When Cu2AlSe3 [Cc] is calculated with r2SCAN, the conventional cell volume (24 atoms) is 509.3 Å³ and the volume per atom is 21.22 Å³.

When LaPt5 [P6/mmm] is calculated with r2SCAN, the cell volume V is 112.0 Å³ and the number of atoms in the cell is 6.

We ran PET-OMat-S (machine-learned potential) on Sn3Ge9Si4 [P3m1] and found that its conventional cell volume is 402.2 Å³ and its number of formula units Z is 1.

When HfSc2Cu [P4/mmm] is calculated with WC, the unit cell volume is 77.56 Å³ and the number of formula units Z is 1.

When BaAu2O4 [I4_1/a] is calculated with r2SCAN, the unit cell volume (28 atoms) is 430.4 Å³ and the volume per atom is 15.37 Å³.

We ran CHGNet 0.3.0 (machine-learned potential) on PtNiSi2 [P2_1] and found that its unit cell volume (16 atoms) is 223.4 Å³.

We ran r²SCAN+rVV10 on Ag2O [Fd-3m] and found that its unit cell volume is 836.0 Å³, its number of atoms in the cell is 24 and its volume per atom is 34.83 Å³.

When Al2S2Te [I4_1md] is calculated with PBEsol (remark: doubtful: two programs disagree under PBEsol), the volume of the conventional unit cell (20 atoms) is 496.8 Å³.

When LaRhAu2 [I4/mmm] is calculated with r2SCAN, the unit cell volume is 158.3 Å³ and the number of formula units Z is 2.

When Pb5S2SeTe2 [I4mm] is calculated with PBEsol, the unit cell volume is 595.7 Å³ and the number of atoms in the cell is 20.

We ran LAK on ZrS2 [Fd-3m] and found that its unit-cell volume (Z = 16) is 1177 Å³.

When Rb2YbMgAs2 [P-4m2] is calculated with r²SCAN+rVV10, the unit cell volume (Z = 1) is 184.8 Å³.

We ran r²SCAN+rVV10 on HfPtGe [Pnma] and found that its unit cell volume is 199.4 Å³ and its number of formula units Z is 4.

When Ge5Sn3 [R3m] is calculated with GFN1-xTB (tight binding), the unit cell volume (hexagonal axes) is 654.0 Å³ and the number of atoms in the cell is 24.

When Cd2TeSe [R3m] is calculated with Stillinger-Weber (force field), the volume of the unit cell (hexagonal axes) is 368.7 Å³ and the number of atoms in the cell is 12.

We ran PBEsol on double perovskite Cs2NaBiF6 and found that its unit cell volume is 764.8 Å³, its number of atoms in the cell is 40 and its volume per atom is 19.12 Å³.

When SnGe [F-43m] is calculated with SevenNet-l3i5 (machine-learned potential), the unit cell volume is 231.4 Å³ and the number of formula units Z is 4.

When W5Mo7 [C2/m] is calculated with MACE-MPA-0 (machine-learned potential), the volume of the unit cell (24 atoms) is 379.7 Å³.

When YZr3 [Pmm2] is calculated with MACE-MPA-0 (machine-learned potential), the volume of the conventional unit cell is 99.67 Å³, the number of formula units Z is 1 and the volume per atom is 24.92 Å³.

When NbWN2Br2 [Cm] is calculated with vdW-DF, the unit-cell volume (12 atoms) is 222.8 Å³.

When CdTeMoO6 [P-42_1m] is calculated with PBE+D3(BJ), the unit cell volume (Z = 2) is 254.7 Å³.

When Na2GaAlO4 [I-4] is calculated with r2SCAN, the cell volume is 199.8 Å³, the number of atoms in the cell is 16 and the volume per atom is 12.49 Å³.

When Ba2La2Cu4O9 [P4mm] is calculated with r2SCAN, the conventional cell volume (17 atoms) is 239.5 Å³ and the volume per atom is 14.09 Å³.

We ran r2SCAN on NbRu2Zn [P4/mmm] and found that its unit-cell volume (4 atoms) is 58.20 Å³.

When TlSbO3 [Fd-3m] is calculated with r²SCAN+rVV10, the volume of the unit cell (80 atoms) is 1182 Å³.

When RbIrO3 [Cmcm] is calculated with r2SCAN, the unit cell volume (Z = 4) is 277.6 Å³.

When HgZnSi2As4 [I-42m] is calculated with r²SCAN+rVV10, the unit cell volume is 359.5 Å³ and the number of formula units Z is 2.

We ran LDA on SbGaSe2Te [R3m] and found that its conventional cell volume (hexagonal axes) is 376.4 Å³ and its number of atoms in the cell is 15.

We ran HSE06 on Cs4Ag2AsBi [Amm2] and found that its unit-cell volume is 666.1 Å³ and its number of atoms in the cell is 16.

When Sr2PtZn [Amm2] is calculated with r2SCAN, the unit-cell volume (8 atoms) is 228.6 Å³.

When Ca6SnSiNF [F-43m] is calculated with LDA, the conventional cell volume is 840.9 Å³ and the number of atoms in the cell is 40.

When Na2TlBiI6 [R3] is calculated with r2SCAN, the unit cell volume (hexagonal axes) is 1270 Å³ and the number of formula units Z is 3.